{"compound": "Hf3GeO8", "space_group": "I-42m", "method": "r2SCAN+rVV10", "volume of the conventional unit cell [Å³]": 257.3, "number of atoms in the cell": 24, "volume per atom [Å³]": 10.72}
{"compound": "cadmium tin arsenide", "space_group": "P-4m2, no. 115", "method": "LAK", "cell volume V [Å³]": 119.8, "number of formula units Z": 1}